Calculations on TaCo2B3 in Pnma with r2SCAN yield an energy above hull of 12 meV/atom, a cohesive energy of 6.50 eV/atom, a states at Fermi level of 0.35 per eV per atom, an unenhanced Sommerfeld coefficient of 4.98 mJ/(mol K²), a density of 10.37 g/cm³ and a formation energy with spin-orbit coupling of -0.501 eV/atom. Calculations on Zr5Ni2Ir in I4/mcm with r2SCAN yield an energy above hull of 33 meV/atom, a cohesive energy of 6.09 eV/atom, a states at Fermi level of 1.06 per eV per atom, an unenhanced Sommerfeld coefficient of 20.00 mJ/(mol K²), a density of 8.52 g/cm³ and a formation energy with spin-orbit coupling of -0.486 eV/atom.